DFT results

A (10-10)-oriented film of Y3Ni2CuAl3 (about 12 Å thick (on the ordered crystal's own axes), with La for the outermost Y) was studied in DFT-HSE06, where its theoretical band gap equals 0.00 eV.
Within DFT-PBEsol, Hg3PI3 (Pm, monoclinic) is found to have a theoretical minimum direct band gap of 0.710 eV.
Within MACE-MPA-0 (machine-learned potential), InGa2NAs2 (Imm2, orthorhombic) is found to have a min. optical phonon freq. at Γ (imag. as negative) of 54.47 1/cm.
the Al(111)/MgSiN2(100) contact was studied in r²SCAN+rVV10 with HSE06 band edges (remark: this method failed a lab check: a barrier's change between two metals on one substrate), where its barrier height ΦBn equals 2.69 eV and its barrier height ΦBp equals 2.89 eV.
Within DFT-PBEsol, BaIrPtO6 (P312, trigonal) (+1% biaxial strain in the (0001) plane) (remark: doubtful) is found to have a volume per atom of 15.1 Å^3/atom.
HfNiRhCu (Pmmm, orthorhombic) was studied in DFT-r2SCAN, where its ε1 at 633 nm equals 16 and its imaginary part of the dielectric constant at a wavelength of 633 nm equals 45.
NiRh3Ir3 (P6_3/m, hexagonal) was studied in DFT-r2SCAN, where its ħω_p equals 3.72 eV, its root-mean-square Fermi velocity equals 2.38 ×10⁵ m/s, its figure of merit ρ0λ equals 9.57 ×10⁻¹⁶ Ω m², its ħω_p,min equals 2.83 eV, its maximum Drude plasma frequency equals 5.06 eV and its ρ × λ (best axis) equals 5.42 ×10⁻¹⁶ Ω m².
La5CoAg (C2/c, monoclinic) was studied in DFT-r2SCAN, where its mean net atomic charge of La from Bader analysis equals 0.66 e, its mean net atomic charge of Co from Bader analysis equals -1.67 e and its mean net atomic charge of Ag from Bader analysis equals -1.62 e.
Tl2Ge3Br8 (C2/m) was studied in r²SCAN+rVV10 shifted to the HSE06 gap, where its index of refraction along b at a wavelength of 589 nm equals 2.38, its n(589 nm) at 29° from the a axis equals 2.40 and its n at 589 nm along the indicatrix axis 46° from the crystallographic c axis equals 2.53.
Within DFT-r2SCAN, NiAgZn4 (C2/m) is found to have a ħω_p of 7.02 eV, a root-mean-square Fermi velocity of 9.67 ×10⁵ m/s, a figure of merit ρ0λ of 9.91 ×10⁻¹⁶ Ω m², a ħω_p,min of 6.45 eV, a maximum Drude plasma frequency of 7.54 eV and a ρ × λ (best axis) of 9.11 ×10⁻¹⁶ Ω m².
Cs3Re3S4I4 (Fm-3m) was studied in r²SCAN+rVV10, where its stiffness matrix element C11 equals 22.8 GPa, its stiffness matrix element C12 equals 7.3 GPa and its stiffness matrix element C44 equals 8.1 GPa.
Within DFT-r2SCAN, Re3CoOs (Pmma, orthorhombic) (remark: the magnetic order is undecided) is found to have a FM stabilisation energy against the most favourable competing order of -58 meV per magnetic atom.
Within DFT-HSE06, TlVAsI6 (P312) is found to have a largest magnitude of the magnetisation integrated over one V-centred atomic sphere of 2.67 Bohr magnetons.
Within r²SCAN+rVV10, TlFeSe2 (C2/m, monoclinic) is found to have a square root of the a-axis mean-square displacement of Se at 298 K of 0.155 Å, a u_rms(Se) along b at 298 K of 0.140 Å and an rms displacement of Se along c at 298 K of 0.161 Å.
K2NiF2Br2 (C2/m, monoclinic) was studied in MACE-MPA-0 (machine-learned potential), where its min. optical phonon freq. at Γ (imag. as negative) equals 51.91 1/cm.
Within DFT-HSE06, BaCdH4F8 (F222, orthorhombic) (on the lattice of SrCdH4F8) is found to have a theoretical minimum direct band gap of 8.247 eV.
Ag2Pt2O7 (Fd-3m, cubic) was studied in DFT-r2SCAN (remark: metallic, and in good metals electrons carry most of the heat), where its bulk/shear modulus ratio equals 2.22, its speed of sound (longitudinal) equals 5.59 km s⁻¹, its transverse sound velocity equals 2.97 km s⁻¹, its vm equals 3.32 km s⁻¹, its Debye temperature θD equals 437 K and its amorphous limit of the lattice thermal conductivity equals 1.3 W/m-K.
Within r²SCAN+U, Mn2GeO4 (Pbam, orthorhombic) (at 600 K) is found to have a κ_lat of 4.4 W/m-K, a kL (no isotope scattering) of 4.5 W/m-K, a κph with boundary scattering for 100 nm grains of 3.8 W/m-K, a lattice component of thermal diffusivity of 1.2 mm²/s, a constant-volume heat capacity of 3.74 MJ/(m³ K) and a heat-capacity-weighted phonon–phonon linewidth in per cent of frequency of 5.2.
Ti4AlC2As (P-6m2, hexagonal) was studied in MS2, where its average DOS within approximately ±0.2 eV of the Fermi level equals 0.540 states/eV per atom.
SrGdCuSe3 (Pnma) was studied in r²SCAN+rVV10, where its stiffness matrix element C11 equals 97.6 GPa, its stiffness matrix element C12 equals 22.6 GPa, its stiffness matrix element C13 equals 33.2 GPa, its stiffness matrix element C22 equals 119 GPa, its stiffness matrix element C23 equals 36.0 GPa and its stiffness matrix element C33 equals 77.3 GPa.
Within r²SCAN with HSE06 band edges, La on Sr's site in SrCuScSe2S (Cmcm) (remark: further charges may be stable) is found to have an E(+/0) - E_VBM of 1.59 eV and an E_CBM - E(+/0) of 0.03 eV.
FeCo2Pd2Pt (Cmmm, orthorhombic) was studied in PBEsol+DMFT at 600 K with a fixed double counting, where its DMFT magnetic-ion character of the band-edge states (lesser of the two edge values, 0 if there is no gap or a broad band defines it) equals 0.00 % and its DMFT average long-lived local moment per Fe atom equals 2.86 Bohr magnetons.
Within r²SCAN+rVV10, La4SnBiO (Cmcm, orthorhombic) is found to have a ħω_p of 2.24 eV, a root-mean-square Fermi velocity of 3.18 ×10⁵ m/s, a figure of merit ρ0λ of 32.8 ×10⁻¹⁶ Ω m², a ħω_p,min of 1.70 eV, a maximum Drude plasma frequency of 2.59 eV and a ρ × λ (best axis) of 25.0 ×10⁻¹⁶ Ω m².
Within r²SCAN+rVV10, IrGeAs (Pmn2_1, orthorhombic) is found to have a bulk modulus of 173 GPa.
Within r²SCAN shifted to the HSE06 gap, LiCu2AsSe4 (I-42m, tetragonal) is found to have a refractive index extrapolated to infinite wavelength of 3.35, an electronic part of the relative permittivity (εel) of 11.3, a 589 nm refractive index of 2.30, a long-wavelength birefringence of 0.307, a birefringence at a wavelength of 589 nm of 0.214 and a photon energy at which the direct absorption coefficient reaches 1 μm⁻¹ of 0.93 eV.
NiPdPtZn (I-4m2, tetragonal) was studied in DFT-r2SCAN, where its E_f equals -0.34 eV/atom.
Cr incorporated on the Sn sublattice in langasite-type La3Ga5SnO14 was studied in DFT-HSE06 (remark: By its imaginary polar vibration the perfect crystal would distort at 0 K, and these numbers are for the undistorted form), where its E(2+/+) - E_VBM equals 0.53 eV, its E_CBM - E(2+/+) equals 4.64 eV, its E(+/0) - E_VBM equals 1.14 eV, its E_CBM - E(+/0) equals 4.03 eV, its E(0/-) - E_VBM equals 2.25 eV and its E_CBM - E(0/-) equals 2.93 eV.
Within DFT-r2SCAN, Hf3MoAl8 (R3m, rhombohedral) is found to have a reflectance at 450 nm of 54 %, a reflectance at 550 nm of 54 %, a reflectance at 633 nm of 56 % and a reflectance at 650 nm of 55 %.
Within HSE06 with spin–orbit coupling, electron carriers in CaGaB3O7 (Cmme, orthorhombic) is found to have a maximum PF/τ at 300 K of 3.2 ×10¹⁰ W/(m K² s), a maximum PF/τ at 600 K of 8.6 ×10¹⁰ W/(m K² s) and a maximum PF/τ at 900 K of 15 ×10¹⁰ W/(m K² s).
Cr2ZrO8 (Pmn21) was studied in DFT-r2SCAN, where its ⟨ħω_LO⟩ equals 66 meV.
Fe3Co (P4/mmm) was studied in DFT-r2SCAN, where its density equals 8.21 g/cm^3, its energy relative to competing phases equals 5 meV/atom, its cohesion energy equals 4.81 eV/atom and its DOS(EF) equals 0.31 per eV per atom.
Within r²SCAN+rVV10, glassy Zn-doped In2O3 (5 cation % Zn) (remark: a learned potential made the glass) is found to have a density of 6.803 g/cm^3, an E of 104.079 GPa, a mean number of nearest neighbours around a cation of 5.496, an average bond distance of 2.153 Å and a formation energy E_f of -1.755 eV/atom.